Calculated properties

[r²SCAN+rVV10] beta-GaS (space group P6₃/mmc): conventional cell volume = 172.7 Å³, number of formula units Z = 4
[optB88-vdW] Cs₂GeS₃ (space group C2/m): conventional cell volume (Z = 4) = 816.4 Å³
[PET-MAD-S 1.6 (machine-learned potential)] Ti3ZnN2 (space group P63/mmc): conventional cell volume = 140.4 Å³, number of atoms in the cell = 12, volume per atom = 11.70 Å³
[rev-vdW-DF2] SnBiSbTe₄ (space group R3m): conventional cell volume (hexagonal axes) = 700.3 Å³, number of formula units Z = 3, volume per atom = 33.35 Å³